Co6PtY12 (Im-3, #204) was studied in DFT-r2SCAN, where its magnetic moment per formula unit equals 0.13 μB.